DFT results

Within r2SCAN+rVV10, Ir (100) (Fm-3m)/MgS (100) (Fm-3m) (remark: this method failed a lab check: work of separation) is found to have an ideal work of separation of 1.67 J/m^2. TiN (100) (Fm-3m)/CrB (010) (Cmcm), fit 2 was studied in r2SCAN+rVV10, where its ideal work of separation equals 2.61 J/m^2, its shortest nearest-neighbor distance across the interface equals 2.13 Å and its work function of the film minus that of the substrate equals -1.44 eV. Within r2SCAN+rVV10, Ni3B (011) (Pnma)/La2Hf2O7 (110) (Fd-3m) (remark: this method failed a lab check: work of separation) is found to have an ideal work of separation of 1.23 J/m^2. MoGe2 (001) (Pnma)/SrNb4O6 (001) (P4/mmm) was studied in r2SCAN+rVV10, where its ideal work of separation equals 1.44 J/m^2, its shortest nearest-neighbor distance across the interface equals 3.14 Å and its work function of the film minus that of the substrate equals 3.37 eV. Within r2SCAN+rVV10, the Mg (0001)–TiSi (110) (FeB structure) interface is found to have an ideal work of separation of 1.60 J/m^2, a Wad (capped at 2γ_metal) of 1.33 J/m^2, a contact angle θ of 0 ° and a metal–substrate distance of 1.88 Å. Within r2SCAN+rVV10, InSb (110) (F-43m)/AlInAs2 (112) (P-4m2) [zincblende (110)] is found to have an ideal work of separation of 0.66 J/m^2, a shortest nearest-neighbor distance across the interface of 2.66 Å and an interface dipole potential step ΔV of -0.23 eV. Ru4Si3 (001) (Pnma)/Cr3C (011) (Pnma) was studied in r2SCAN+rVV10, where its ideal work of separation equals 5.10 J/m^2, its shortest nearest-neighbor distance across the interface equals 2.02 Å and its work function of the film minus that of the substrate equals 0.35 eV. P2/c InTaO4(010) on Ia-3 Sc2O3(100) was studied in r2SCAN+rVV10, where its ideal work of separation equals 1.53 J/m^2, its shortest nearest-neighbor distance across the interface equals 2.11 Å and its interface dipole potential step ΔV equals -0.05 eV. PtGe2 (010) (Pnnm)/Ti3AlN (100) (Pm-3m) was studied in r2SCAN+rVV10, where its ideal work of separation equals 2.70 J/m^2, its shortest nearest-neighbor distance across the interface equals 2.61 Å and its work function of the film minus that of the substrate equals 0.590 eV. the Pb (111)–Ta-ended TaN (10−12) (tungsten carbide structure) interface was studied in r2SCAN+rVV10, where its ideal work of separation equals 2.28 J/m^2, its Wad (capped at 2γ_metal) equals 0.93 J/m^2, its contact angle θ equals 0 ° and its metal–substrate distance equals 2.21 Å. I4/mcm Ta2Ni(110) on P-31m CaSb2O6(11-20) was studied in r2SCAN+rVV10 (remark: this method failed a lab check: work of separation), where its ideal work of separation equals 5.25 J/m^2. LuNbO4 (110) (C2/c)/AlN (10-10) (P63mc) was studied in r2SCAN+rVV10, where its ideal work of separation equals 2.03 J/m^2, its shortest nearest-neighbor distance across the interface equals 1.76 Å and its interface dipole potential step ΔV equals -1.45 eV. Within r2SCAN+rVV10, P-6m2 WN(10-10) on I41/amd MoB(001) is found to have an ideal work of separation of 1.68 J/m^2, a shortest nearest-neighbor distance across the interface of 1.53 Å and a work function of the film minus that of the substrate of 0.36 eV. Ir(001) on Sc2Si2O7(111) (thortveitite structure) was studied in r2SCAN+rVV10 (remark: this method failed a lab check: a work of adhesion's change between two substrates), where its ideal work of separation equals 1.27 J/m^2, its Wad (capped at 2γ_metal) equals 1.27 J/m^2 and its contact angle θ equals 130 °. R-3 CrBr3(0001) on P63/mmc SrIn2P2(0001) was studied in r2SCAN+rVV10, where its ideal work of separation equals 0.71 J/m^2 and its shortest nearest-neighbor distance across the interface equals 2.69 Å. I-42d MgGeAs2(100) on C2/c Ba2ZnO3(001) was studied in r2SCAN+rVV10, where its ideal work of separation equals 1.43 J/m^2, its shortest nearest-neighbor distance across the interface equals 1.84 Å and its interface dipole potential step ΔV equals 2.12 eV. Im-3m W(110) on Pm-3m CoGa(110) was studied in r2SCAN+rVV10, where its ideal work of separation equals 4.83 J/m^2, its shortest nearest-neighbor distance across the interface equals 2.55 Å and its work function of the film minus that of the substrate equals -0.257 eV. Within r2SCAN+rVV10, F-43m CdS(110) on P43212 Cu2S(101) is found to have an ideal work of separation of 0.70 J/m^2, a shortest nearest-neighbor distance across the interface of 2.22 Å and an interface dipole potential step ΔV of 0.12 eV. Within r2SCAN+rVV10, P21/m TiS3(10-1) on Fd-3m Ge(111), fit 4 is found to have an ideal work of separation of 0.985 J/m^2, a shortest nearest-neighbor distance across the interface of 2.24 Å and an interface dipole potential step ΔV of 0.607 eV. Within r2SCAN+rVV10, C2/m NbTe2(20-1) on I4/mcm CuAl2(211) is found to have an ideal work of separation of 0.93 J/m^2, a shortest nearest-neighbor distance across the interface of 2.57 Å and a work function of the film minus that of the substrate of 0.81 eV. Within r2SCAN+rVV10, SiO2 (10-10) (P3221)/Pr2O3 (01-11) (P-3m1) is found to have an ideal work of separation of 2.86 J/m^2, a shortest nearest-neighbor distance across the interface of 1.58 Å and an interface dipole potential step ΔV of 2.30 eV. GaN (11-20) (P63mc)/CaSb2O6 (10-12) (P-31m) was studied in r2SCAN+rVV10, where its ideal work of separation equals 1.69 J/m^2, its shortest nearest-neighbor distance across the interface equals 1.96 Å and its interface dipole potential step ΔV equals 0.555 eV. Within r2SCAN+rVV10, ZrSiSe (001) (P4/nmm)/Si2CN4 (100) (Aea2) (remark: this method failed a lab check: work of separation) is found to have an ideal work of separation of 0.25 J/m^2. Within r2SCAN+rVV10, Ba2ZnN2 (101) (I4/mmm)/Fe3Al2Si3 (001) (P-1) is found to have an ideal work of separation of 2.30 J/m^2, a shortest nearest-neighbor distance across the interface of 1.78 Å and an interface dipole potential step ΔV of -4.00 eV. Within r2SCAN+rVV10, As2Se3 (010) (P21/c)/SrAs (10-10) (P-62m) is found to have an ideal work of separation of 0.92 J/m^2, a shortest nearest-neighbor distance across the interface of 2.42 Å and an interface dipole potential step ΔV of 1.76 eV. Ti5Si4 (101) (P41212)/TiSi (001) (Pnma) was studied in r2SCAN+rVV10, where its ideal work of separation equals 3.32 J/m^2, its shortest nearest-neighbor distance across the interface equals 2.26 Å and its work function of the film minus that of the substrate equals 0.489 eV. Within r2SCAN+rVV10, Ta2C (10-10) (P-3m1)/SrS (100) (Fm-3m), fit 2 (remark: this method failed a lab check: work of separation) is found to have an ideal work of separation of 1.31 J/m^2. TaN (100) (Fm-3m)/Te (10-10) (P3121), fit 2 was studied in r2SCAN+rVV10 (remark: this method failed a lab check: work of separation), where its ideal work of separation equals 1.66 J/m^2. PbClF (001) (P4/nmm)/LaSF (001) (P4/nmm), fit 2 was studied in r2SCAN+rVV10, where its ideal work of separation equals 0.234 J/m^2, its shortest nearest-neighbor distance across the interface equals 3.29 Å and its interface dipole potential step ΔV equals -0.226 eV. CuBr (110) (F-43m)/AlInP2 (100) (P-4m2) [zincblende (110)] was studied in r2SCAN+rVV10, where its ideal work of separation equals 1.22 J/m^2, its shortest nearest-neighbor distance across the interface equals 2.18 Å and its interface dipole potential step ΔV equals -0.340 eV. Within r2SCAN+rVV10, Ti5Si4 (101) (P41212)/Li3Sb (110) (Fm-3m) (remark: this method failed a lab check: work of separation) is found to have an ideal work of separation of 1.57 J/m^2. Within r2SCAN+rVV10, SrZnF4 (112) (I41/a)/Ba2ZrS4 (110) (I4/mmm) is found to have an ideal work of separation of 1.00 J/m^2, a shortest nearest-neighbor distance across the interface of 2.11 Å and an interface dipole potential step ΔV of -0.36 eV.